Formula & Symmetry & Theory & vib. entropy (50 K) [J/(mol K)] & vib. entropy (100 K) [J/(mol K)] & vib. entropy (200 K) [J/(mol K)] & vib. entropy (298 K) [J/(mol K)] & vib. entropy (600 K) [J/(mol K)] & vib. entropy (1000 K) [J/(mol K)] \\
\hline
AgH3C5O3S & P-1 & r2SCAN & 29 & 65 & 127 & 181 & 313 & 442 \\